compound  method  result
hexagonal BaAg5(0001)/tetragonal InGaAs2(100) [zincblende (110)] interface  r2SCAN+rVV10  shortest distance across 2.73 Å; interface dipole -1.38 eV
tetragonal MnIr(110)/rhombohedral InSe(0001) interface  r2SCAN+rVV10  shortest distance across 2.47 Å; interface dipole 0.22 eV
hexagonal Zr5Ge3(10-10)/trigonal Cs2PtC2(10-10) interface  r2SCAN+rVV10  shortest distance across 3.70 Å; interface dipole 2.62 eV
hexagonal WB2(0001)/stannite-type Cu2CdGeTe4(001) interface  r2SCAN+rVV10  shortest distance across 2.59 Å; interface dipole 0.251 eV
hexagonal MoN(10-10)/rhombohedral NaHoS2(10-14) interface  r2SCAN+rVV10  shortest distance across 2.38 Å; interface dipole 1.02 eV
tetragonal MnO2(100)/cubic Ge(100) interface  r2SCAN+rVV10  shortest distance across 1.81 Å; interface dipole 2.43 eV
Pm-3n W(100) on P-1 HfZrO4(001) [baddeleyite (001)]  r2SCAN+rVV10  shortest distance across 2.00 Å; interface dipole 0.555 eV
rhombohedral Ti8C5(01-12)/TaN(11-20) (P-62m) interface  r2SCAN+rVV10  shortest distance across 1.50 Å
cubic Cu3NbS4(110)/rhombohedral Ba3W2O9(11-23) interface  r2SCAN+rVV10  shortest distance across 1.88 Å
P213 RhSi(110) on F-43m CdS(110)  r2SCAN+rVV10  shortest distance across 2.15 Å; interface dipole 0.46 eV
Fm-3m NiSi2(110) on R3m CsGeI3(11-20)  r2SCAN+rVV10  shortest distance across 2.67 Å; interface dipole 0.08 eV
tetragonal Ti5Si4(001)/cubic PbSe(100) interface  r2SCAN+rVV10  shortest distance across 2.52 Å
hexagonal LaCu2(10-10)/antiferroelectric PbZrO3(100) interface  r2SCAN+rVV10  shortest distance across 2.33 Å; interface dipole 0.287 eV
P-62m TaN(11-20) on P-3m1 CaCd2Sb2(10-11)  r2SCAN+rVV10  shortest distance across 2.34 Å
P-62m Pd2Si(0001) on P-3m1 ZrSe2(0001)  r2SCAN+rVV10  shortest distance across 2.57 Å; interface dipole -0.73 eV
orthorhombic PtSi(101)/tetragonal BaS3(101) interface  r2SCAN+rVV10  shortest distance across 2.19 Å; interface dipole 0.75 eV
tetragonal CuAl2(110)/cubic AlAs(110) interface  r2SCAN+rVV10  shortest distance across 2.39 Å; interface dipole -0.21 eV
rutile-type RuO2(110)/orthorhombic CaSc2O4(001) interface  r2SCAN+rVV10  shortest distance across 2.04 Å; interface dipole 0.415 eV
hexagonal Ta2GaC(0001)/trigonal Ag2BaS2(10-11) interface  r2SCAN+rVV10  shortest distance across 2.47 Å; interface dipole 2.19 eV
Pm-3m Pd3Sn(100) on Pnma SrZrO3(010)  r2SCAN+rVV10  shortest distance across 2.19 Å; interface dipole 0.938 eV
hexagonal AlB2(0001)/monoclinic Te2O5(001) interface  r2SCAN+rVV10  shortest distance across 1.77 Å; interface dipole -1.07 eV
antifluorite Ir2P(111)/scheelite-type CaWO4(101) interface  r2SCAN+rVV10  shortest distance across 2.23 Å; interface dipole 1.62 eV
rhombohedral NiS(02-21)/SiO2(100) (P4_12_12) interface  r2SCAN+rVV10  shortest distance across 1.78 Å
face-centered cubic Pd(100)/orthorhombic CaSnO3(010) interface  r2SCAN+rVV10  shortest distance across 2.08 Å; interface dipole 0.154 eV